Formula  Space group  Functional  Remark  Result
Cs3VSe4  P21/m  DFT-PBE  -  total magnetic moment per formula unit 0.00 μB
Fe2 Mn1 Ni3  P4/mmm  DFT-PBEsol  another spin order may be lower  total spin moment 6.83 μB per formula unit
calcite-type NiCO3  -  revTPSS  -  magnetic moment per formula unit 0.00 μB
Ca2 Fe1 O12 Si4 Zn1  C2  r²SCAN+U  -  magnetic moment 0.00 μB/formula unit
Ag2 Hg1 Se4 Si1  Pc  r²SCAN+rVV10  -  total magnetic moment per formula unit 0.00 μB
Ca1 Mn2 O5  Pmmn  DFT-HSE06  -  total moment μ_tot 0.00 μB per formula unit
F1 Li1 O2 V1  Cc  r²SCAN+U+rVV10  -  total magnetic moment 1.0 μB/formula unit
Br1 Cs2 I5 V1  I4mm  DFT-HSE06  another spin order may be lower  magnetic moment 1.00 μB/formula unit
Pt1 Zr1  P63/mmc  DFT-r2SCAN  -  magnetic moment per formula unit 0.00 μB
Bi4 Se1 Te5  C2/m  r²SCAN+rVV10  -  magnetic moment per formula unit 0.00 μB
Fe6 Ni5 Pt1  Cmmm  DFT-r2SCAN  -  net magnetic moment 21.08 μB/formula unit
Au3 Cs2 La6 Te12  Cmcm  DFT-r2SCAN  -  magnetic moment 0.00 μB/formula unit
almandine (Fe3Al2Si3O12)  -  vdW-DF3-opt2  in its own antiferromagnetic order  total magnetic moment 0.00 μB per formula unit
Hf3N4  Cmcm  DFT-r2SCAN  -  magnetic moment per formula unit 0.00 μB
kurnakovite (MgB3O3(OH)5·5H2O)  -  r²SCAN+rVV10  -  total spin moment per formula unit 0.00 μB
Gd1 Ge1 Ru2 Si1  I4mm  DFT-r2SCAN  another spin order may be lower  magnetic moment 7.17 μB per formula unit
In1 Li1 Mg4 O6  Cmmm  r²SCAN+rVV10  -  total spin moment 0.00 μB/formula unit
B4 In3 K2 La1 N4 Sb1  P3m1  DFT-r2SCAN  -  total spin moment 0.00 μB per formula unit
IrCu2Ni  I4/mmm  DFT-r2SCAN  another spin order may be lower  net moment m per formula unit 1.34 μ_B
Co1 Te5 Zn3  Pm  r²SCAN+rVV10  the magnetic order is undecided  magnetic moment per formula unit 0.13 μB
B1 Co1 Fe1  Ima2  DFT (LDA)  -  total moment μ_tot 2.70 μB per formula unit
K1 Na2 P1  Fm-3m  DFT-r2SCAN  -  total spin moment per formula unit 0.00 μB
Ga2 Ge1 N4 Zn1  I-42m  DFT-r2SCAN  -  magnetic moment 0.00 μB/formula unit
NdRuO3  Pm-3m  DFT-PBE  another spin order may be lower  magnetic moment 2.10 μB/formula unit